Computed values

With DFT (LDA), we obtain for Au3Li (P4/mmm) (on the lattice of Au3Zn) (remark: without LO-TO splitting) a highest zone-center phonon frequency of 416 cm⁻¹.
With DFT (r2SCAN), we obtain for BaCF (C2/m) a mean phonon frequency (Ba) of 98 cm-1, a mean phonon frequency (C) of 499 cm-1 and a mean phonon frequency (F) of 206 cm-1.
Calculations on the iron rhodium silicide Fe₂RhSi₆ (Cmmm) (spin-restricted) with DFT (r2SCAN) yield a volume of 13 Å³ per atom.
With r²SCAN+rVV10 with HSE06 band edges, we obtain for K on Ba's site in BaSb2Se4 (P21/c) (site 4e at 0.16 0.19 0.11, in the growth that favours it most) (remark: further charges may be stable) a formation energy with Fermi level in mid gap of -0.40 eV.
Calculations on the scandium gallium oxide ScGaO₃ (R3̄) with hybrid DFT (HSE06) yield a lattice thermal conductivity along a at 300 K by the Boltzmann equation in HSE06 of 10.84 W/(m K), a lattice thermal conductivity along b at 300 K by the Boltzmann equation in HSE06 of 10.84 W/(m K), a lattice thermal conductivity along c at 300 K by the Boltzmann equation in HSE06 of 10.49 W/(m K), a free path beyond which half of the heat is carried at 300 K by the Boltzmann equation in HSE06 of 52.6 nm, a mean lattice thermal conductivity with one isotope of each element at 300 K by the Boltzmann equation in HSE06 of 10.76 W/(m K) and a share of the heat-carrying phonons' scattering that is by four-phonon collisions at 300 K by the Boltzmann equation in HSE06 of 4.4 %.
With r²SCAN+rVV10, we obtain for the BaNb₄O₆(100)/IrSi(101) interface a work of separation of 2.74 J/m², a shortest distance across of 1.74 Å and a contact potential of -1.76 eV.
With PBEsol+SOC, we obtain for manganese aluminum (Pm3̄m) (-1.5% uniaxial strain parallel to [111]) a net magnetic moment of 0.9 μB per atom.
With DFT (r2SCAN), we obtain for barite-type barium selenate(210) surface a surface energy of 0.4 J/m².
Calculations on MgNi2O4 (I41/a) with r²SCAN+U yield an elastic constant (C16) of 1.4 GPa.
With r²SCAN+U, we obtain for the copper cobalt oxide Cu₂CoO₄ (Fd3̄m) a magnetisation of 0.16 T and a spin polarisation at Fermi level of 13 %.
With r²SCAN+rVV10, we obtain for La₈Sb₄AsSe₃ (R3̄m) a mean Bader basin volume (La) of 24.0 Å³, a mean Bader basin volume (Sb) of 42.8 Å³, a mean Bader basin volume (As) of 36.8 Å³ and a mean Bader basin volume (Se) of 35.0 Å³.
Calculations on beta-MoSi2 (P6222) (+3% uniaxial strain along [0001]) with DFT (r2SCAN) yield a calculated band gap of 0.3 eV.
With r²SCAN with HSE06 band edges, we obtain for Al vacancy in Al5As3S3 (Pmm2) (site 1a at 0 0 0, in the growth that favours it most) (remark: further charges may be stable) a formation energy with Fermi level in mid gap of 2.63 eV.
With DFT (r2SCAN), we obtain for the zirconium palladium antimonide Zr₂PdSb₃ (P4̄m2) a mean Bader basin volume (Zr) of 15.2 Å³, a mean Bader basin volume (Pd) of 20.6 Å³ and a mean Bader basin volume (Sb) of 28.0 Å³.
With DFT-PBEsol, we obtain for intermetallic LaAuGa₂Al₄ (P4/mmm) a resistivity at 300 K of 29 μΩ cm.
With PET-OMAD-S (machine-learned potential), we obtain for intermetallic RuPt₂Al₄ (R3̄m) a formation energy of -0.9 eV per atom.
Calculations on NaGd(SO4)2·H2O (P3221) with DFT (r2SCAN) yield a distance to the valence top of the other spin of 0.02 eV.
Calculations on ZrIrIn (P-62m) with DFT (r2SCAN) yield a bulk modulus of 161 GPa.
Calculations on electrons in RbPaF6 (Cmme) with HSE06 + spin-orbit coupling (remark: The electrons are so heavy that they may hop rather than move in bands, which the calculation assumes) yield a Seebeck coefficient at 600 K (doping 1e+18 per cm³) of -796 μV/K, a Seebeck coefficient at 600 K (doping 1e+19 per cm³) of -598 μV/K, a Seebeck coefficient at 600 K (doping 1e+20 per cm³) of -399 μV/K and a Seebeck coefficient at 600 K (doping 1e+21 per cm³) of -193 μV/K.
Calculations on intermetallic WPt₅ (P4/mmm) (under 16 GPa) with rSCAN yield a density of states within about 0.2 eV of the Fermi level of 1.071 states/eV per atom.
With r²SCAN+rVV10, we obtain for KIn3As2Se2 (I-4m2) (elements: metals) an energy of the cheapest swap of two unlike atoms of 2.93 eV.
With r²SCAN with HSE06 band edges, we obtain for Si(111) covered by Zr (remark: this method failed a lab check: a barrier's change between two contacts on one III–V crystal; this method failed a lab check: a barrier's change between two nitrides or other such compounds on Si or Ge) an electron barrier of 0.360 eV and a hole barrier of 0.759 eV. Measurements on Zr on Si find a Schottky barrier for electrons of 0.55 eV (n-type) and a Schottky barrier for holes of 0.55 eV ((111) face, p-type, polycrystalline contact, photoresponse).
With r²SCAN+rVV10, we obtain for BaSiSe₃ (C2/m) a density of 4.72 g/cm³, an energy above competing phases of 22 meV/atom and a cohesive energy of 4.36 eV/atom.
Calculations on CdInGaSe₂Te₂ (C2) (+1.2% uniaxial strain parallel to [001]) with DFT (r2SCAN) yield a static dielectric constant of 11.
Calculations on the (110) surface of ScFe4Al (F-43m) (ending in half a plane of Fe over ScFe2Al) with DFT (r2SCAN) yield a work function of 3.7 eV.
Calculations on Ag2GeF8 (C2/m) with r²SCAN+rVV10 yield a largest spin moment within a sphere of 0.53 μB.
Calculations on intermetallic YTaFe₂ (P4/mmm) with DFT (r2SCAN) yield a resistivity times mean free path along worst axis of 20.2 ×10⁻¹⁶ Ω m² and a spin polarisation of current of 49 %.
With DFT (r2SCAN), we obtain for LaPtGe2 (Cmcm) an electron phonon coupling lambda of 0.51, a three lowest branches share of lambda of 24 %, a superconducting temperature of 0.94 K, a superconducting temperature anisotropic of 1.1 K, a superconducting temperature by McMillan's formula of 1.1 K and a superconducting temperature by Allen and Dynes formula of 1.1 K.
With DFT (r2SCAN), we obtain for 237Np Mössbauer spectroscopy of sodium neptunium tantalum nitride Na₂NpTaN₄ (P2/m) an isomer shift against NpAl2 (Np) of -32 mm/s.
Calculations on the manganese iron oxide Mn₂FeO₅ (Cmcm) with r²SCAN+U yield a site moments (Mn) of 3.02 μB and a site moments (Fe) of -3.87 μB.
Calculations on the magnesium lanthanum hafnium oxide MgLa₂HfO₆ (R3̄) with vdW-DF-cx yield a hole mass (harmonic mean over directions) of 1.082 m_e.
With Boltzmann equation in r²SCAN, we obtain for LiSi₂N₃ (Cmc2₁) a share of the lattice thermal conductivity that is tunnelling between modes at 300 K by the Boltzmann equation in r2SCAN of 0.56 %, a ratio of the best direction's lattice thermal conductivity to the worst's at 300 K by the Boltzmann equation in r2SCAN of 1.39, a lattice thermal conductivity in its worst direction at 300 K by the Boltzmann equation in r2SCAN of 50.35 W/(m K), a mean width of the phonons, as a share of their frequency, at 300 K by the Boltzmann equation in r2SCAN of 0.39 % and a mean lattice thermal conductivity at 300 K by the Boltzmann equation in r2SCAN of 62.33 W/(m K).